Formula & Space group & Functional & T$_{m}$ (universal MLIP) [K] & Heat of fusion by a universal potential [kJ/mol] & Relative volume change upon melting from a universal machine-learning interatomic potential [%] & lab value \\
\hline
LaAuAl & #44 & PET-MAD, by thermodynamic integration & 1473 & 71.7 & 3.3 & - \\
In2WO6 & Pbcn & PET-MAD, by thermodynamic integration & 1523 & 112.5 & 15.6 & - \\
C14 CaMg$_{2}$ & - & PET-MAD, by thermodynamic integration & 1076 & 48.0 & 5.3 & melting point 714 °C (C14) \\
EuSc4S5 & R-3m & PET-OMat, by thermodynamic integration & 1944 & 338 & 22.2 & - \\
orthorhombic LaScO$_{3}$ & - & PET-MAD, by thermodynamic integration & 2372 & 120.5 & 14.8 & melting point 2390 °C (orthorhombically distorted perovskite) \\
UPt$_{2}$GaSi & #129 & PET-OMat, by thermodynamic integration & 1142 & 89.0 & 2.4 & - \\
Cu$_{3}$Be$_{2}$Zn & #123 & PET-MAD, by thermodynamic integration & 894 & 62.4 & 3.4 & - \\
Zr2Cu6P5 & R-3m & PET-MAD, by thermodynamic integration & 1515 & 242 & 2.3 & - \\